crystal  symmetry  theory  remark  net magnetic moment per f.u. [μB]
CCo$_7$Cs$_{15}$KLi$_{16}$O$_{32}$  No. 1  r2SCAN+U  -  5.00
BGe$_3$Nb$_5$  No. 193  DFT (r2SCAN)  -  0.00
As$_4$Rh$_3$V  No. 6  hybrid DFT (HSE06)  another spin order may be lower  1.60
MnO$_6$Pb$_2$Ru  No. 87  PBE+U  another spin order may be lower  1.51
CaZn2Al2  I4/mmm  DFT (r2SCAN)  -  0.00
AgCu2NbTe4  P-42m  r2SCAN+rVV10  -  0.00
InVO4  P-1  DFT (r2SCAN)  -  0.00
C$_{18}$Fe$_{12}$Y$_{11}$  No. 217  DFT (r2SCAN)  the magnetic order is undecided  0.71
F$_{12}$Sb$_2$Sn  No. 205  HSE06+D3  -  0.00
La5IrSe4  I4/mmm  r2SCAN+rVV10  -  0.00
Cu$_5$Ni$_4$  No. 139  DFT (PBEsol)  the magnetic order is undecided  0.53
ZnO  P4/nmm  r2SCAN+rVV10  -  0.00